First-principles data

## orthorhombic ScSbO4 (Cmmm)
r2SCAN, quasi-harmonic to first order results
mean linear thermal expansion at 300 K by r2SCAN: 4.1 10⁻⁶/K
mean linear thermal expansion from 300 to 1000 K by r2SCAN: 5.5 10⁻⁶/K
mean Grüneisen parameter at 300 K by r2SCAN: 0.88
thermal pressure coefficient at 300 K by r2SCAN: 2.24 MPa/K

## orthorhombic Mg7Sn4 (Immm)
r2SCAN+rVV10 results
formation energy: -0.10 eV per atom

## tetragonal Y2Al2Sn (P4/mbm)
r2SCAN results
mean Bader charge (Y): 1.46 e
mean Bader charge (Al): -0.78 e
mean Bader charge (Sn): -1.37 e

## tetragonal Sr3Ti2O5F4 (I4/mmm)
r2SCAN results
remark: has imaginary modes
most imaginary phonon frequency: -165 cm-1
highest phonon frequency: 841 cm-1
highest longitudinal phonon frequency at gamma: 824 cm-1

## trigonal As2Te (P-3m1)
HSE06 results
computed band gap: 0.00 eV

## AlN, Al-site Zn complexed with N-site C
HSE06 results
remark: C_N–Zn_Al(+4) can rearrange into a lower defect; C_N–Zn_Al(+4) may not be converged; C_N(+5) may not be converged
binding energy (positive if they attract) (Fermi level at the valence band's top): 3.45 eV

## orthorhombic ThVB4 (Cmmm)
r2SCAN results
net magnetic moment: 0.00 μB per atom

## orthorhombic TiSnO4(010) surface (Cmmm)
r2SCAN results
surface ionization energy: 7.46 eV

## gupeiite (Fe3Si), Si-site Ir, substitution level 1/8
r2SCAN+rVV10 results
density of states within about 0.4 eV of the Fermi level: 0.726 states/eV per atom
spin polarisation near the Fermi level: -41.76 %
net spin moment of the cell: 55.25 μB
largest spin moment on one atom: 2.686 μB

## cubic BaSr3Zn (Pm-3m)
r2SCAN results
site moments (Ba): -0.15 μB
site moments (Zn): 0.20 μB

## rhombohedral As2TeSe2 (R3m)
r2SCAN results
refractive indices for light polarised (across c): 6.183
refractive indices for light polarised (along c): 4.232

## SrCo2F6 (P-31m), at 300 K
r2SCAN+U results
lattice thermal conductivity: 3.6 W/(m K)
isotopically pure lattice thermal conductivity: 3.6 W/(m K)
lattice thermal conductivity in 100 nm grains: 2.8 W/(m K)
lattice thermal diffusivity: 1.4 mm²/s
isochoric heat capacity: 2.53 MJ/(m³ K)
heat capacity weighted anharmonic linewidth percent of frequency: 3.4